According to r²SCAN+rVV10, Im-3m V(100) on Fm-3m MgO(100) has a shortest nearest-neighbor distance across the interface of 2.10 Å and an interfacial dipole energy of 2.55 eV. At the r²SCAN+rVV10 level, Fm-3m TiN(100) on Fd-3m ZnGa2O4(100) shows a shortest nearest-neighbor distance across the interface of 1.74 Å and an interfacial dipole energy of -2.11 eV.